First-principles data

At the r2SCAN+rVV10 level, the copper ruthenium oxide CuRuO5 (space group No. 14) shows a magnetic moment of 0.00 μB per atom.
At the r2SCAN meta-GGA level, intermetallic Ti2CoCu (space group No. 139) shows a magnetic moment of 0.28 μB per atom.
At the r2SCAN meta-GGA level, the silver gallium chromium sulfide AgGaCr4S8 (space group No. 216) shows a magnetic moment of 0.00 μB per atom.
According to r2SCAN meta-GGA, SrBi2B4O10 (space group No. 2) has a magnetic moment of 0.00 μB per atom.
According to r2SCAN meta-GGA, intermetallic SrMg2Ag (space group No. 63) has a magnetic moment of 0.00 μB per atom.
At the r2SCAN meta-GGA level, the thorium iridium selenide Th3IrSe2 (space group No. 12) shows a magnetic moment of 0.00 μB per atom.
At the r2SCAN meta-GGA level, the thallium chromium plutonium oxide Tl2CrPu3O12 (space group No. 12) shows a magnetic moment of 0.44 μB per atom.
According to r2SCAN+U+rVV10, CsCo2SbBr8 (space group R-3) has a magnetic moment of 0.00 μB per atom.